First-principles data

Fe$_{2}$HfSc (space group Fm$\bar{3}$m) / DFT-r2SCAN / states at Fermi level with spin-orbit coupling 1.17 per eV per atom / cohesive energy with spin-orbit coupling 4.79 eV/atom
non-crystalline O$_{0.6364}$La$_{0.1818}$Si$_{0.1818}$, barium incorporated on the lanthanum site (Ba$_{\mathrm{La}}$) / DFT-HSE06 (remark: this method missed its lab check; a learned potential made the glass) / standard deviation over sites of the vertical level above valence band (charge 0 to -1) 0.28 eV
Co$_{3}$O$_{2}$F$_{4}$ (space group P2$_{1}$/c), calculated at 600 K / r2SCAN+U / lattice thermal conductivity (a) 3.1 W/(m K) / lattice thermal conductivity (b) 3.3 W/(m K) / lattice thermal conductivity (c) 4.6 W/(m K)
(110) Cd$_{2}$MgSb$_{6}$ surface (space group I4$_{1}$22) / r2SCAN+rVV10 / surface energy 0.5 J/m²